First-principles data

| Compound | Symmetry | System | Functional | Result |
|---|---|---|---|---|
| Al2BiSb | I-42d | Ru on Al's site | the study of a defect in HSE06 (with r²SCAN's lattice and size correction) | depth of the defect donor level from the conduction band edge (HSE06 hybrid functional) 0.82 eV; HSE06 acceptor ionisation energy of the defect, measured from the top of the valence band 0.80 eV; distance of the deepest charge transition level from the closer band edge, calculated with HSE06 0.37 eV |
| Li$_{2}$MnUCl$_{8}$ | P2/m | - | r²SCAN+U+rVV10 | energy above hull (E$_{hull}$) 49 meV per atom; crystallographic density D$_{x}$ 3.48 g/cc; ΔH$_{f}$ (incl. SOC) -1.934 eV per atom |